First-principles data

At the r²SCAN+U level, MnScF7 (space group P21) shows an E_form of -3.27 eV/atom.

According to WC, RbLiZnO2 (space group P3m1) has an E_form of -1.56 eV/atom.

At the DFT-PBEsol level, CuBa2TeO6 (space group C2/m) shows an E_form of -1.86 eV/atom.

According to SevenNet-l3i5+D3(BJ) (machine-learned potential), Ca2HFCl2 (space group P-4m2) has an E_form of -2.48 eV/atom.

At the DFT-r2SCAN level, SnNi2Cd2SbO8 (space group P2/m) shows an E_form of -1.38 eV/atom.

At the DFT-r2SCAN level, magnesium thioaluminate (space group I-4) shows an E_form of -1.39 eV/atom.

According to r²SCAN+rVV10, C14H8N2O8 (space group P-1) has an E_form of -0.51 eV/atom.

At the SevenNet-l3i5 (machine-learned potential) level, ordered In0.2Ga0.8P0.6Sb0.4 (space group R3m) shows an E_form of -0.22 eV/atom.